DFT results

compound, symmetry, theory, result
rhombohedral Rb2PbU3S8, "R3m, rhombohedral", r2SCAN+rVV10, "cell volume V (hexagonal axes, Z = 3) 1355 Å³"
orthorhombic CsRbGa2BrCl5, "Imm2, orthorhombic", PBEsol, unit cell volume (20 atoms) 564.5 Å³; volume per atom 28.22 Å³
tetragonal W7Nb, "P-4m2, tetragonal", PBEsol, unit cell volume 129.1 Å³; number of formula units Z 1; volume per atom 16.14 Å³
cubic MnNiRhGa, "F-43m, cubic", r2SCAN, volume of the unit cell 207.7 Å³; number of formula units Z 4